Calculations on Cu₃Ir (space group Pm3̄m) with RPBE (remark: doubtful: it includes the strain energy of another functional's geometry) yield an energy of mixing from Ir and Cu in the Fm-3m structure of 124.9 meV/atom.